First-principles data

- SnVGe2 [P-4m2]: LAK (remark: another spin order may be lower) net moment per formula unit 1.0 μB
- Co2NiMoO6 [R3]: EV93 (remark: another spin order may be lower) total spin moment 4.0 μB/formula unit
- Pb2CoCdO4 [P4/mmm]: r²SCAN (remark: another spin order may be lower) total spin moment 1.96 μB/formula unit
- ZrZn8Ge3Si4P16 [I-4]: r²SCANh net magnetic moment 0.00 μB per formula unit